DFT results

crystal & symmetry & functional & width of the energy range where the principal components of Re ε differ in sign [eV] & average interband dielectric loss factor ε″ over the 800–2500 nm band \\
\hline
orthorhombic Ag$_{5}$PdSr$_{6}$ & Cmmm & DFT (r2SCAN) & 0.00 & 3.0 \\
tetragonal CrNi$_{5}$Sb & P4/mmm & DFT (r2SCAN) & 0.00 & 60 \\
tetragonal BaCa$_{2}$Mg & P4mm & DFT (r2SCAN) & 0.00 & 37 \\
tetragonal Al$_{3}$FeNi$_{2}$ & P4/mmm & DFT (r2SCAN) & 0.00 & 28 \\
La3Mg2Pt2AuIn & Amm2 & DFT (r2SCAN) & 0.00 & 37 \\
Ca2RuCu3Ge4 & P-4m2 & DFT (r2SCAN) & 0.00 & 31 \\
tetragonal InSr$_{2}$Zn & P4/mmm & DFT (r2SCAN) & 0.00 & 41 \\
Mg5ZnGa4 & P4/mmm & DFT (r2SCAN) & 0.00 & 37 \\
monoclinic GaMg$_{2}$Ni$_{2}$ & C2/c & DFT (r2SCAN) & 0.00 & 45 \\
rhombohedral Au$_{5}$SbSn$_{4}$ & R$\bar{3}$m & DFT (r2SCAN) & 0.00 & 40 \\
tetragonal Ca$_{2}$IrRh$_{3}$Sn$_{4}$ & P$\bar{4}$m2 & DFT (r2SCAN) & 0.00 & 41 \\
tetragonal CuLa$_{2}$Pd$_{4}$Zn$_{3}$ & P$\bar{4}$m2 & DFT (r2SCAN) & 0.00 & 43 \\
tetragonal AlIn$_{3}$La$_{2}$Zn$_{4}$ & P$\bar{4}$m2 & DFT (r2SCAN) & 0.00 & 30 \\
tetragonal Ge$_{3}$Pt$_{4}$ScSr$_{2}$ & P$\bar{4}$m2 & DFT (r2SCAN) & 0.00 & 34 \\
orthorhombic Au$_{4}$BiSb & Amm2 & DFT (r2SCAN) & 0.00 & 44 \\
monoclinic Ag$_{5}$La$_{4}$Ru$_{2}$ & P2/m & DFT (r2SCAN) & 0.00 & 37 \\
rhombohedral Cu$_{3}$Sn$_{4}$ & R$\bar{3}$m & DFT (r2SCAN) & 0.00 & 58 \\
HfNi9Sn2 & P4/mmm & DFT (r2SCAN) & 0.00 & 55 \\
tetragonal AgMg$_{2}$Ni & P4/mmm & DFT (r2SCAN) & 0.00 & 25 \\
orthorhombic Ag$_{3}$La$_{2}$ & Fdd2 & DFT (r2SCAN) & 0.00 & 47 \\
hexagonal PtSbSr & P$\bar{6}$m2 & r²SCAN+rVV10 & 0.43 & 12 \\
orthorhombic Pt$_{5}$RuSc$_{6}$ & Cmmm & DFT (r2SCAN) & 0.00 & 19 \\
monoclinic C$_{2}$PS$_{3}$Y$_{6}$ & C2/m & DFT (r2SCAN) & 0.00 & 0.72 \\
monoclinic P$_{2}$Pd$_{7}$Sb$_{2}$Sr & C2/m & DFT (r2SCAN) & 0.00 & 32 \\
orthorhombic AuCuLa$_{2}$ & Amm2 & DFT (r2SCAN) & 0.00 & 43 \\
orthorhombic Ca$_{2}$Ge$_{5}$Pt$_{3}$ & Ibam & DFT (r2SCAN) & 0.00 & 36 \\
hexagonal H$_{2}$Yb & P6$_{3}$/mmc & DFT (r2SCAN) & 0.00 & 9.6 \\
orthorhombic Ba$_{2}$In$_{5}$Mg$_{5}$ & Pmmm & DFT (r2SCAN) & 0.00 & 41 \\
rhombohedral BiO$_{3}$Sr & R$\bar{3}$c & DFT (r2SCAN) & 0.00 & 0.06 \\
hexagonal CuMg$_{2}$Zn$_{3}$ & P6$_{3}$/mmc & DFT (r2SCAN) & 0.00 & 48 \\
orthorhombic AgAu$_{2}$Hf & Pmmn & DFT (r2SCAN) & 0.00 & 32 \\
monoclinic Ga$_{3}$Mg$_{2}$Zn & Cm & DFT (r2SCAN) & 0.00 & 26 \\